DFT-r2SCAN predicts that MoCuO4-III (010) [P-1] has a surface energy of 0.4 J/m².
r2SCAN+U gives PuNiSrO6 [C2/c] (absolute temperature 600 K) a lattice thermal conductivity of 2.4 W/(m K), an isotopically pure lattice thermal conductivity of 2.4 W/(m K), a lattice thermal conductivity in 100 nm grains of 2.0 W/(m K), a lattice thermal diffusivity of 0.87 mm²/s, an isochoric heat capacity of 2.73 MJ/(m³ K) and a heat capacity weighted anharmonic linewidth percent of frequency of 4.0.
r2SCAN+U gives SnCrGeO6 [P4_2nm] an energy above hull of 61 meV/atom, a density of 6.10 g/cm³ and a formation energy with spin-orbit coupling of -1.924 eV/atom.
r2SCAN with HSE06 band edges gives a Tb_Ba center in norsethite BaMgC2O6 [R-3c] (defect formation energy minimized over growth conditions) (remark: further charges may be stable) a formation energy with Fermi level in mid gap of 1.76 eV.
DFT-HSE06 predicts that Nd4O5Se [P-3m1] (remark: 4f levels left out) has a calculated band gap of 3.3 eV.
DFT-r2SCAN gives Ti2Si5C7 [R3m] (-0.75% biaxial strain in the (0001) plane) a strain normal to the (0001) plane of 0.296 %.
HSEsol gives ordered Sn0.5Ge0.5 [C2/m] (under 4 GPa) a volume of 26 Å³ per atom.
DFT-r2SCAN predicts that BaK2O2 (0001) [P-3m1] has a surface semilocal ionisation energy of 1.39 eV and a surface semilocal electron affinity of -1.37 eV.
strained cells' stresses (r2SCAN) predicts that ordered Ge0.5Si0.5O2 [P2/c] (temperature: 300, bands: hse06, carriers: electrons, doping: 19) has a longitudinal modulus, as AMSET was given it of 542 GPa.
DFT-r2SCAN gives Cu2TiMg [P4/mmm] a nearest neighbours (Ti–Cu) of 2.61 Å and a nearest neighbours (Mg–Cu) of 2.76 Å.
r2SCAN + SOC gives electrons in BiPtSbO6 [P-31c] a highest power factor over relaxation time (300 K) of 20 ×10¹⁰ W/(m K² s), a highest power factor over relaxation time (600 K) of 35 ×10¹⁰ W/(m K² s) and a highest power factor over relaxation time (900 K) of 41 ×10¹⁰ W/(m K² s).
DFT-r2SCAN gives Ni5Co2Sn [I4/mmm] (at 5 GPa) a calculated band gap of 0.0 eV.